When Y3Rh9Sn3Ge2 (space group P-62m) is calculated with DFT-r2SCAN, the DOS(EF) (with SOC) is 0.19 per eV per atom.
When Mg5Au4Ge (space group P4/mmm, no. 123) is calculated with DFT-r2SCAN, the DOS(EF) (with SOC) is 0.26 per eV per atom.